Calculated properties

SrCu4P3 in P4/mmm by r²SCAN -> bare plasma frequency ω_pl 4.18 eV, square root of the mean-square Fermi velocity 6.16 ×10⁵ m/s, ρλ 17.9 ×10⁻¹⁶ Ω m², lowest free-carrier plasma energy 4.15 eV, maximum Drude plasma frequency 4.20 eV, resistivity–mean free path product along the best axis 17.8 ×10⁻¹⁶ Ω m²
Ga2Hf in I4_1/amd by r²SCAN -> phonon cut-off frequency ν_max 243 cm-1, average phonon wavenumber 145 cm-1, θ_D (from mean phonon frequency) 277 K, maximum phonon gap width Δω_max 0 cm-1, zero-point energy 26.9 meV/atom, isochoric specific heat capacity (298 K) 0.225 kJ/(kg K)
Ga2Y in Cmcm, keeping the ScGa2 lattice by HSE06 -> lowest Γ-point phonon frequency excluding acoustic modes (imaginary reported as negative) 50.29 cm-1
BiIrP in P2_1/c, temperature: 600 K by r²SCAN -> median MFP of heat-carrying phonons 64 nm, median heat-carrier speed 2.3 km/s, median relaxation time τ of the heat carriers 28 ps
CrVP2O8 in P1 by r2SCAN+U -> stiffness coefficient c11 254 GPa, stiffness coefficient c12 111 GPa, stiffness coefficient c13 110 GPa, stiffness coefficient c22 249 GPa, stiffness coefficient c23 134 GPa, stiffness coefficient c33 259 GPa
Cr3Si on AlN(0001) by r²SCAN -> interfacial energy 3.07 J/m2
α-quartz silica, (C_Si + F_O) complex by r²SCAN -> transition level ε(+/0) measured from the VBM 4.15 eV, transition level ε(0/−) measured from the VBM 5.57 eV
OsCu2KBr8 in P-1 by r2SCAN+rVV10 -> d_NN(Cu–Br) 2.35 Å, d_NN(Os–Br) 2.45 Å, d_NN(K–Br) 3.30 Å
Np2H2BrCl3 in Pm by r2SCAN+rVV10 -> electron effective mass 11.00 m₀
In4P3Bi in P-43m by GFN1-xTB (tight binding) -> lowest Γ-point phonon frequency excluding acoustic modes (imaginary reported as negative) 35.85 cm-1
DySb3S6 in P2_1/m by r2SCAN+rVV10 -> theoretical density 4.92 g/cm^3, energy relative to competing phases 4 meV/atom
tetragonal YSi2(101)/monoclinic Bi2Se3O10(100) stack by r2SCAN+rVV10 with HSE06 band edges (remark: this method failed a lab check: a barrier's change between two metals on one substrate) -> E_c − E_F at the interface 1.49 eV, E_F − E_v at the interface 3.20 eV
Hf4Ni3Cu in Pmm2 by r²SCAN -> mean Bader effective charge Q_B of Hf 1.48 e, mean Bader effective charge Q_B of Ni -1.51 e, mean Bader effective charge Q_B of Cu -1.38 e
VNaRb2Cl6 in Fm-3m by r2SCAN+U+rVV10 shifted to the HSE06 gap -> static refractive index n(0) 1.71, high-frequency relative permittivity 2.93, optical constant n at 589 nm 1.74, Abbe number 28, E_onset (direct absorption, α = 1/μm) 3.12 eV, calculated absorption onset energy minus bandgap 0.22 eV
SnLa4As2Te in P2/m by r2SCAN+rVV10 -> DOS(E_F) (with SOC) 0.23 per eV per atom
Bi3Lu4 in I-43d by r2SCAN+rVV10 -> calculated energy gap 0.00 eV